Simulation summary

With r²SCAN, we obtain for the (100) face of NiP in Cmc21 (P-terminated, with Ni beneath) a work function Φ of 5.12 eV.
Calculations on Sm in Fm-3m with r²SCAN yield a samarium 5d occupation number per atom of 2.2 and a centroid of the occupied Sm 5d PDOS (EF = 0) of -0.92 eV.